Computed values

Formula & Space group & Case & Method & Result \\
\hline
Ba2Bi2O2Te3 & C2/m & gap: HSE06, wavelength: 1550, thickness: 500 & r²SCAN with independent particles and HSE06's gap & polarization-dependent absorption edge shift 0.35 eV; linear absorption coefficient at a wavelength of 1550 nm 0.00 per μm; photovoltaic efficiency limit for an absorber thickness of 500 nm 23.1 %; ε∞ (IPA) 10.65 \\
AgUS3 & Pnma & - & r²SCAN with independent particles and HSE06's gap & polarization-dependent absorption edge shift 0.03 eV; ε∞ (IPA) 9.83; photovoltaic efficiency limit for an absorber thickness of 30 nm 19.2 %; linear absorption coefficient at a wavelength of 589 nm 28.25 per μm \\